Simulation summary

Q: What does r²SCAN+rVV10 give for AlKP2S6 (space group Fdd2)?
A: The m_e* is 0.73 m₀.

Task: estimate the rVV10 result for C6Cl8O4 (space group P-1) (3 GPa) (remark: doubtful).
Answer: m_e* 5.93 m₀

Q: What does DFT-PBEsol give for Br2Cl2CsF2KSi (space group F222)?
A: The m_e* is 0.57 m₀.

Task: estimate the r²SCAN+U result for MnFeTi(PO4)3 (space group R3c).
Answer: m_e* 45.00 m₀

Q: What does DFT-r2SCAN give for Ca2NaO4Tl (space group Imma)?
A: The m_e* is 0.35 m₀.